Calculated properties

* Al1 Co7 in No. 225, -0.75% uniaxial strain parallel to [001]: MEAM (force field) lowest optical phonon at the zone centre (negative if imaginary) -68.29 cm⁻¹
* Cd1 Cl8 Cu3 in No. 12: r2SCAN+U+rVV10 calculated band gap 1.05 eV
* Mg5 Rh6 Si1 in No. 65: DFT-r2SCAN mean Bader charge (Mg) 1.59 e, mean Bader charge (Rh) -1.42 e, mean Bader charge (Si) 0.58 e
* Ag2Au8Sn in C2/m: DFT-r2SCAN absorption of a small sphere in water (400 to 700 nm) 26 μm²/μm³, absorption of a small sphere in water (700 to 1350 nm) 1.9 μm²/μm³
* HgAsP in P3m1, holes: HSE06 + spin-orbit coupling Seebeck coefficient at 600 K (doping 1e+18 per cm³) 528 μV/K, Seebeck coefficient at 600 K (doping 1e+19 per cm³) 433 μV/K, Seebeck coefficient at 600 K (doping 1e+20 per cm³) 241 μV/K, Seebeck coefficient at 600 K (doping 1e+21 per cm³) 92 μV/K
* As4 La2 Rh3 Ta1 in No. 115: DFT-r2SCAN states at the Fermi level per eV per atom of its element (La 5d) 0.26, states at the Fermi level per eV per atom of its element (La 4f) 0.056, states at the Fermi level per eV per atom of its element (Ta 5d) 1.17, states at the Fermi level per eV per atom of its element (Rh 4d) 0.39, states at the Fermi level per eV per atom of its element (As 4s) 0.041, states at the Fermi level per eV per atom of its element (As 4p) 0.14
* C1 N1 Nb1 Ta1 in No. 8: DFT-PBEsol density of states within about 0.4 eV of the Fermi level 0.329 states/eV per atom, energy relative to the C2/m order -0.688 meV/atom
* MnIrPt6 in C2/m: r2SCAN + spin-orbit coupling magnetic anisotropy constant 3.38 MJ/m³, magnetic anisotropy energy 2.5 meV per magnetic atom
* O1 Se3 Te1 in No. 1: r2SCAN+rVV10 gap slope with pressure -220 meV/GPa, calculated gap slope with log volume 2.42 eV, calculated least direct gap slope with log volume 2.69 eV, hydrostatic bulk modulus 11.0 GPa
* Mg3Pd2Ga4 in C2/m: DFT-r2SCAN resistivity times mean free path along worst axis 16.0 ×10⁻¹⁶ Ω m²
* Sc3 Se6 Y1 in No. 11, point defect Sc_i, under the most favorable growth conditions for the defect: r2SCAN with HSE06 band edges (remark: further charges may be stable) formation energy with Fermi level in mid gap -1.00 eV
* PdAuS2 in R-3m: DFT-r2SCAN plasma frequency 3.21 eV, rms Fermi velocity 3.75 ×10⁵ m/s, resistivity times mean free path 20.1 ×10⁻¹⁶ Ω m², lowest plasma frequency 3.08 eV, highest plasma frequency 3.47 eV, resistivity times mean free path along best axis 16.7 ×10⁻¹⁶ Ω m²